| formula | space group | theory | adsorption energy of H by HSE06+D4 [eV] |
|---|---|---|---|
| YCu2Ga3 (11-3) | C2/m, no. 12 | the study of adsorption in HSE06+D4 (starting from r2SCAN+rVV10's structures) | -0.49 |
| L21 Cu2TiAl (110) | - | the study of adsorption in HSE06+D4 (starting from r2SCAN's structures) | -0.91 |